{"formula": "TaNbPt2 intermetallic", "sg": "Cmmm, orthorhombic", "xc": "PBEsol + spin-orbit coupling", "plasma energy [eV]": 6.3, "root mean square Fermi speed [×10⁶ m/s]": 0.65, "coupling weighted logarithmic mean phonon energy [meV]": 16, "coupling weighted root mean square phonon energy [meV]": 18, "lambda times mean square phonon energy [meV²]": 110, "phonon energy below which half of lambda lies [meV]": 16}
{"formula": "zinc manganese telluride ZnMnTe2", "sg": "P-4m2, tetragonal", "case": "at 300 kelvin", "xc": "r2SCAN+rVV10", "frequency below which heat is carried in 100 nm grains (50%) [cm-1]": 44, "frequency below which heat is carried in 100 nm grains (90%) [cm-1]": 92}